Computed values

With HSE06, we obtain for the (103) surface of BaMg2P2 (I4/mmm) (ending in Mg over P, from the bulk band edges) a CBM depth below vacuum of 2.78 eV.
With r2SCAN, we obtain for an orthorhombic CuRhSnS4(011) slab (Imma) (outermost layer Cu, subsurface 4 S, from the bulk band edges) a CBM depth below vacuum of 5.44 eV.
With r2SCAN, we obtain for a monoclinic K2NaTlO3(001) slab (P21/c) (outermost layer 2 O, subsurface NaTl, from the bulk band edges) a CBM depth below vacuum of 3.03 eV.
With HSE06, we obtain for a monoclinic Zn2HfO4(201) slab (C2/m) (outermost layer O, subsurface Zn, from the bulk band edges) a CBM depth below vacuum of 2.80 eV.